crystal & space group & functional & result \\
\hline
beta-CoAl & - & RPBE & unit cell volume (Z = 1) 23.70 Å³; volume per atom 11.85 Å³ \\
Ta$_4$Nb$_2$CN$_2$ & #1 & PBEsol & unit cell volume (Z = 1) 119.5 Å³ \\
MoOS & #65 & PBE & unit cell volume 173.5 Å³; number of atoms in the cell 12 \\
RbNaPtH$_2$ & #160 & PBEsol & unit cell volume (hexagonal axes, 15 atoms) 362.7 Å³ \\